Calculated properties

LaRh2Si2N [I4/mmm, no. 139] was studied in r²SCAN+SOC, where its cell volume equals 190.2 Å³ and its number of formula units Z equals 2.
CuGaCd [Pmmm, no. 47] was studied in DFT (PBEsol), where its cell volume V (Z = 1) equals 53.15 Å³.
Within r2SCAN meta-GGA, Y2CoCu [P4/mmm, no. 123] (remark: not the ground state) is found to have a unit-cell volume of 80.82 Å³ and a number of formula units Z of 1.
Within r2SCAN meta-GGA, LaMnNi4 [F-43m, no. 216] is found to have a unit cell volume (Z = 4) of 346.6 Å³ and a volume per atom of 14.44 Å³.